Compound & Symmetry & Functional & Density of electronic states at εF [per eV per atom] \\
\hline
orthorhombic CeIrSb & Pnma, #62 & r²SCAN & 1.06 \\
monoclinic Cu3Au2Al2 & C2/m, #12 & r²SCAN & 0.26 \\
cubic Mn2Al3 & P4_132, #213 & r²SCAN & 0.42 \\
rhombohedral Lu2Zn17 & R-3m, #166 & r²SCAN & 0.21 \\
cubic PaRh3H & Pm-3m, #221 & r²SCAN & 0.70 \\
monoclinic Sr2Ag6ZnIn & C2/m, #12 & r²SCAN & 0.42 \\
LaY2Fe & Pnma & r²SCAN & 0.97 \\
orthorhombic Zr2Cu5Al & Pbam, #55 & r²SCAN & 0.50 \\